formula & symmetry & case & method & lattice contribution to the thermal conductivity [W/m·K] & lattice thermal conductivity κ$_{pure}$ of isotopically pure material [W/m·K] & polycrystalline lattice thermal conductivity (100 nm grain size) [W/m·K] & phonon thermal diffusivity D$_{ph}$ [mm²/s] & volumetric heat capacity at constant volume [MJ/(m³ K)] & mode-heat-capacity-weighted average anharmonic linewidth as a percentage of frequency \\
\hline
YZnAsO & R-3m & at 600 K & r²SCAN & 2.6 & 2.7 & 2.0 & 1.1 & 2.32 & 6.1 \\